Calculated properties

| formula | symmetry | system | theory | remark | result |
|---|---|---|---|---|---|
| Ca3GeTe4 | R3m | - | r²SCAN+rVV10 | - | formation energy -1.4 eV/atom |
| ErFMoO4 | P21/c | F-site vacancy | r²SCAN with HSE06 band edges | further charges may be stable | number of unpaired electrons in the +1 charge state 0.00; number of unpaired electrons in the 0 charge state 1 |
| wurtzite InN | P63mc | antisite N on the In sublattice | r²SCAN with HSE06 band edges | - | number of unpaired electrons in the +1 charge state 1 |
| LaThNi2 intermetallic | P21/m | - | r2SCAN | - | La 5d electron count per atom (filled states) 2.3; centroid of the occupied La 5d PDOS (EF = 0) -1.92 eV; La 4f electron count per atom (filled states) 0.2; centroid of the occupied La 4f PDOS (EF = 0) -1.51 eV; Th 6d electron count per atom (filled states) 3.1; centroid of the occupied Th 6d PDOS (EF = 0) -2.39 eV |